DFT-r2SCAN run on Sc3AuAl3Si2 [#189] finished: E above hull = 0.0 meV/atom, cohesive energy (E_coh) = 4.67 eV/atom, DOS at the Fermi level = 0.55 per eV per atom, band value of the electronic specific heat coefficient = 11.70 mJ/(mol K²), D_calc = 4.97 g/cm3, formation energy E_f calculated with spin–orbit coupling (SOC) = -0.730 eV/atom